DFT results

HSEsol run on MgCuNaTe2 in P3m1, No. 156 finished: heat of formation = -0.79 eV atom⁻¹
HSE06 run on BiLu5S4 in Immm, No. 71 finished: heat of formation = -1.69 eV atom⁻¹
HSE06 run on AgCu3Ge4P4S4 in R3m, No. 160 (remark: doubtful: it includes the strain energy of another functional's geometry) finished: heat of formation = -0.25 eV atom⁻¹
r2SCAN run on Ag3O4 in P21/c, No. 14 finished: heat of formation = -0.10 eV atom⁻¹